Q: What does r²SCAN+rVV10 give for monoclinic Br5GaGe (Cc)?
A: The effective mass of holes in a direction inclined at 4° to [10−1] is 0.52 m₀, the effective mass of holes in a direction inclined at 10° to [101] is 1.0 m₀ and the effective hole mass parallel to b is 9.3 m₀.